Simulation summary

Task: estimate the r2SCAN shifted to the HSE06 gap with spin–orbit coupling result for Pb2P2S6 (P21/c).
Answer: threshold energy for direct absorption of 1 per micrometer 2.83 eV, computed absorption threshold measured from the band-gap energy 0.17 eV, threshold energy for direct absorption of 10 per micrometer 2.96 eV, α_direct at λ = 589 nm 0.00 per μm and ideal solar conversion efficiency of a 0.5 micron thick PV cell without phonon-assisted absorption 6.2 %